| Crystal | Space group | Method | Remark | Result |
|---|---|---|---|---|
| MgHg2Cd2Se5 | I-4m2, No. 119 | r²SCAN + spin-orbit coupling | The undoped crystal's own electrons and holes change the coefficient by 10 μV/K or more up to 10¹⁸ per cm³ at 600 K and up to 10¹⁹ at 900 K, and the second set's often at heavier doping and lower temperature too. Those values, of which some even have their sign reversed, hang on the gap, and on giving electrons and holes the same relaxation time. r2SCAN usually makes a gap too narrow. HSE06 gives these bands a gap of 0.87 eV | undoped Seebeck coefficient with scattering by density of states (300 K) -741 μV/K; undoped Seebeck coefficient with scattering by density of states (600 K) -352 μV/K; undoped Seebeck coefficient with scattering by density of states (900 K) -226 μV/K |
| CeTi2O6 | C2/c | r²SCAN + spin-orbit coupling | - | undoped Seebeck coefficient with scattering by density of states (900 K) 997 μV/K |
| As2Se2S | C2/m, No. 12 | HSE06 + spin-orbit coupling | - | undoped Seebeck coefficient with scattering by density of states (600 K) -837 μV/K; undoped Seebeck coefficient with scattering by density of states (900 K) -584 μV/K |
| IrAl3 | P63/mmc, No. 194 | r²SCAN + spin-orbit coupling | The undoped crystal's own electrons and holes change the coefficient by 10 μV/K or more up to 10²¹ per cm³ at 300 K, up to 10²¹ at 600 K and up to 10²¹ at 900 K, and the second set's often at heavier doping and lower temperature too. Those values, of which some even have their sign reversed, hang on the overlap, and on giving electrons and holes the same relaxation time. HSE06 gives these bands no gap | undoped Seebeck coefficient with scattering by density of states (300 K) -1 μV/K; undoped Seebeck coefficient with scattering by density of states (600 K) 8 μV/K; undoped Seebeck coefficient with scattering by density of states (900 K) 27 μV/K |
| SrAg2O2 | I41/amd, No. 141 | r²SCAN + spin-orbit coupling | - | undoped Seebeck coefficient with scattering by density of states (900 K) -973 μV/K |
| CdSe | Fm-3m, No. 225 | r²SCAN + spin-orbit coupling | The undoped crystal's own electrons and holes change the coefficient by 10 μV/K or more up to 10²⁰ per cm³ at 300 K, up to 10²¹ at 600 K and up to 10²¹ at 900 K, and the second set's often at heavier doping and lower temperature too. Those values hang on the overlap, and on giving electrons and holes the same relaxation time. r2SCAN can close a real gap. HSE06 gives these bands a gap of 0.27 eV | undoped Seebeck coefficient with scattering by density of states (300 K) -90 μV/K; undoped Seebeck coefficient with scattering by density of states (600 K) -84 μV/K; undoped Seebeck coefficient with scattering by density of states (900 K) -81 μV/K |
| Au2HfTe3 | C2/m, No. 12 | r²SCAN + spin-orbit coupling | The undoped crystal's own electrons and holes change the coefficient by 10 μV/K or more up to 10¹⁹ per cm³ at 600 K and up to 10²⁰ at 900 K, and the second set's often at heavier doping and lower temperature too. Those values, of which some even have their sign reversed, hang on the gap, and on giving electrons and holes the same relaxation time. r2SCAN usually makes a gap too narrow. HSE06 gives these bands a gap of 0.71 eV | undoped Seebeck coefficient with scattering by density of states (300 K) 175 μV/K; undoped Seebeck coefficient with scattering by density of states (600 K) 50 μV/K; undoped Seebeck coefficient with scattering by density of states (900 K) 6 μV/K |
| AgCuHgSiSe4 | I-4, No. 82 | r²SCAN + spin-orbit coupling | The undoped crystal's own electrons and holes change the coefficient by 10 μV/K or more up to 10¹⁸ per cm³ at 300 K, up to 10¹⁹ at 600 K and up to 10²⁰ at 900 K, and the second set's often at heavier doping and lower temperature too. Those values, of which some even have their sign reversed, hang on the gap, and on giving electrons and holes the same relaxation time. r2SCAN usually makes a gap too narrow. HSE06 gives these bands a gap of 0.80 eV | undoped Seebeck coefficient with scattering by density of states (300 K) -194 μV/K; undoped Seebeck coefficient with scattering by density of states (600 K) -90 μV/K; undoped Seebeck coefficient with scattering by density of states (900 K) -59 μV/K |
| CdS | R3m, No. 160 | r²SCAN + spin-orbit coupling | - | undoped Seebeck coefficient with scattering by density of states (900 K) -890 μV/K |
| AgAsSe2 | R-3m, No. 166 | HSE06 + spin-orbit coupling | - | undoped Seebeck coefficient with scattering by density of states (300 K) -476 μV/K; undoped Seebeck coefficient with scattering by density of states (600 K) -261 μV/K; undoped Seebeck coefficient with scattering by density of states (900 K) -182 μV/K |
| BaMg5Si3 | Cmcm, No. 63 | r²SCAN + spin-orbit coupling | The undoped crystal's own electrons and holes change the coefficient by 10 μV/K or more up to 10¹⁹ per cm³ at 300 K, up to 10²⁰ at 600 K and up to 10²⁰ at 900 K, and the second set's often at heavier doping and lower temperature too. Those values, of which some even have their sign reversed, hang on the overlap, and on giving electrons and holes the same relaxation time. r2SCAN can close a real gap. HSE06 gives these bands a gap of 0.07 eV | undoped Seebeck coefficient with scattering by density of states (300 K) 8 μV/K; undoped Seebeck coefficient with scattering by density of states (600 K) -10 μV/K; undoped Seebeck coefficient with scattering by density of states (900 K) -16 μV/K |
| beta-SnS | Cmcm | HSE06 + spin-orbit coupling | - | undoped Seebeck coefficient with scattering by density of states (300 K) 412 μV/K; undoped Seebeck coefficient with scattering by density of states (600 K) 134 μV/K; undoped Seebeck coefficient with scattering by density of states (900 K) 31 μV/K |
| In5SnSb3Te | P1, No. 1 | r²SCAN + spin-orbit coupling | The undoped crystal's own electrons and holes change the coefficient by 10 μV/K or more up to 10¹⁹ per cm³ at 300 K, up to 10¹⁹ at 600 K and up to 10²⁰ at 900 K, and the second set's often at heavier doping and lower temperature too. Those values, of which some even have their sign reversed, hang on the gap, and on giving electrons and holes the same relaxation time. r2SCAN usually makes a gap too narrow. HSE06 gives these bands a gap of 0.12 eV | undoped Seebeck coefficient with scattering by density of states (300 K) -63 μV/K; undoped Seebeck coefficient with scattering by density of states (600 K) -37 μV/K; undoped Seebeck coefficient with scattering by density of states (900 K) -25 μV/K |
| luzonite-type In3GaAs4 | P-43m | HSE06 + spin-orbit coupling | - | undoped Seebeck coefficient with scattering by density of states (300 K) -749 μV/K; undoped Seebeck coefficient with scattering by density of states (600 K) -349 μV/K; undoped Seebeck coefficient with scattering by density of states (900 K) -220 μV/K |
| CaWON2 | P1, No. 1 | r²SCAN + spin-orbit coupling | The undoped crystal's own electrons and holes change the coefficient by 10 μV/K or more up to 10¹⁸ per cm³ at 900 K, and the second set's often at heavier doping and lower temperature too. Those values hang on the gap, and on giving electrons and holes the same relaxation time. r2SCAN usually makes a gap too narrow. HSE06 gives these bands a gap of 1.62 eV | undoped Seebeck coefficient with scattering by density of states (600 K) -337 μV/K; undoped Seebeck coefficient with scattering by density of states (900 K) -202 μV/K |
| K4ZnAs2 | R-3m | r²SCAN + spin-orbit coupling | The undoped crystal's own electrons and holes change the coefficient by 10 μV/K or more up to 10¹⁸ per cm³ at 900 K, and the second set's often at heavier doping and lower temperature too. Those values hang on the gap, and on giving electrons and holes the same relaxation time. r2SCAN usually makes a gap too narrow. HSE06 gives these bands a gap of 1.41 eV | undoped Seebeck coefficient with scattering by density of states (900 K) -590 μV/K |
| CdO | F-43m, No. 216 | HSE06 + spin-orbit coupling | - | undoped Seebeck coefficient with scattering by density of states (600 K) -772 μV/K; undoped Seebeck coefficient with scattering by density of states (900 K) -498 μV/K |
| LuCuSn | P63mc, No. 186 | r²SCAN + spin-orbit coupling | The undoped crystal's own electrons and holes change the coefficient by 10 μV/K or more up to 10²¹ per cm³ at 300 K, up to 10²¹ at 600 K and up to 10²¹ at 900 K, and the second set's often at heavier doping and lower temperature too. Those values, of which some even have their sign reversed, hang on the overlap, and on giving electrons and holes the same relaxation time. r2SCAN can close a real gap. HSE06 gives these bands no gap | undoped Seebeck coefficient with scattering by density of states (300 K) 2 μV/K; undoped Seebeck coefficient with scattering by density of states (600 K) 1 μV/K; undoped Seebeck coefficient with scattering by density of states (900 K) -1 μV/K |
| SrInAlTe4 | P4/nbm, No. 125 | r²SCAN + spin-orbit coupling | The undoped crystal's own electrons and holes change the coefficient by 10 μV/K or more up to 10¹⁸ per cm³ at 900 K, and the second set's often at heavier doping and lower temperature too. Those values hang on the gap, and on giving electrons and holes the same relaxation time. r2SCAN usually makes a gap too narrow. HSE06 gives these bands a gap of 1.27 eV | undoped Seebeck coefficient with scattering by density of states (600 K) -819 μV/K; undoped Seebeck coefficient with scattering by density of states (900 K) -550 μV/K |
| AgIn5Se8 | P-42m, No. 111 | r²SCAN + spin-orbit coupling | The undoped crystal's own electrons and holes change the coefficient by 10 μV/K or more up to 10¹⁸ per cm³ at 600 K and up to 10¹⁹ at 900 K, and the second set's often at heavier doping and lower temperature too. Those values, of which some even have their sign reversed, hang on the gap, and on giving electrons and holes the same relaxation time. r2SCAN usually makes a gap too narrow. HSE06 gives these bands a gap of 1.18 eV | undoped Seebeck coefficient with scattering by density of states (600 K) -487 μV/K; undoped Seebeck coefficient with scattering by density of states (900 K) -308 μV/K |
| K5AuP2 | P63/mmc, No. 194 | HSE06 + spin-orbit coupling | - | undoped Seebeck coefficient with scattering by density of states (900 K) -633 μV/K |
| IrSbSe4 | C2/m | r²SCAN + spin-orbit coupling | The undoped crystal's own electrons and holes change the coefficient by 10 μV/K or more up to 10¹⁸ per cm³ at 600 K and up to 10¹⁹ at 900 K, and the second set's often at heavier doping and lower temperature too. Those values hang on the gap, and on giving electrons and holes the same relaxation time. r2SCAN usually makes a gap too narrow. HSE06 gives these bands a gap of 0.95 eV | undoped Seebeck coefficient with scattering by density of states (600 K) 268 μV/K; undoped Seebeck coefficient with scattering by density of states (900 K) 197 μV/K |